Simulation summary

orthorhombic BaY₂CoO₅ (Immm, #71)
functional: r2SCAN+U
total spin moment per formula unit: 0.00 μB